DFT results

| crystal | symmetry | system | method | remark | result |
|---|---|---|---|---|---|
| tetragonal Hf$_2$NiTa | P4/mmm, tetragonal | - | r2SCAN meta-GGA | - | real permittivity ε′ at 633 nm -11; imaginary part of the relative permittivity at 633 nm 28 |
| monoclinic C$_6$NbTa$_2$U$_3$ | C2/m, monoclinic | - | r2SCAN meta-GGA | - | magnetization M 0.00 μ_B/atom |
| tetragonal AgBr$_4$Cl$_2$CuRb$_2$ | I4/mmm, tetragonal | - | r²SCAN+U+rVV10 | - | mean Bader effective charge Q$_B$ of Rb 0.87 e; mean Bader effective charge Q$_B$ of Ag 0.71 e; mean Bader effective charge Q$_B$ of Cu 0.76 e; mean Bader effective charge Q$_B$ of Br -0.50 e; mean Bader effective charge Q$_B$ of Cl -0.60 e |
| monoclinic S$_2$SeSn$_6$Te$_3$ | C2/m, monoclinic | - | r²SCAN+rVV10 | - | stiffness matrix element C$_{46}$ 23.3 GPa |
| tetragonal AuLa$_5$S$_8$ | I$\bar{4}$, tetragonal | - | r2SCAN meta-GGA | - | softest optical mode frequency at q = 0 (negative if unstable) -56.82 cm^-1; average electronic part of the relative permittivity 8.099; direction-averaged n(0) 2.846 |
| tetragonal Al$_4$Au$_3$IrLa$_2$ | P$\bar{4}$m2, tetragonal | - | r2SCAN meta-GGA | - | absorption cross section per unit volume of a small sphere in water from 400 to 700 nm 22 μm²/μm³; absorption cross section per unit volume of a small sphere in water from 700 to 1350 nm 6.3 μm²/μm³ |
| orthorhombic CuMnS$_4$V | Imma, orthorhombic | - | r2SCAN meta-GGA | - | PDOS(E$_F$) of copper 3d orbitals per eV per atom of Cu 0.21; PDOS(E$_F$) of manganese 3d orbitals per eV per atom of Mn 0.22; PDOS(E$_F$) of vanadium 3d orbitals per eV per atom of V 0.73; PDOS(E$_F$) of sulfur 3p orbitals per eV per atom of S 0.24 |
| monoclinic GeRbScTe$_3$ | P2$_1$/m, monoclinic | - | r²SCAN+rVV10 | - | distance between the nearest germanium and tellurium atoms 2.66 Å; distance between the nearest scandium and tellurium atoms 2.89 Å; distance between the nearest rubidium and tellurium atoms 3.61 Å |
| monoclinic Mn$_3$Ni$_4$Zr$_2$ | C2/m, monoclinic | - | r2SCAN meta-GGA | - | magnitude of the Ni quadrupole coupling constant 11.7 MHz; highest-frequency Ni NQR line 6.22 MHz |
| Rb2Bi2(SeO3)3F2 | Cm | Cl on O's site, site 4b at 0.31 0.22 0.04 | HSE06 hybrid DFT | further charges may be stable | (+/0) charge transition level above the VBM 2.11 eV; (+/0) charge transition level below the CBM 2.42 eV; (0/-) charge transition level above the VBM 2.68 eV; (0/-) charge transition level below the CBM 1.84 eV |
| CaTi2O5 | C2 | - | r2SCAN meta-GGA | - | energy above the ground-state hull 44 meV atom⁻¹; cohesion energy 6.57 eV per atom; crystallographic density D$_x$ 3.77 g/cm^3 |
| Cs3PdS2 | R-3c | - | r²SCAN+rVV10 | - | electron effective mass in the ab plane 9.3 mₑ; effective electron mass in the c direction 6.2 mₑ |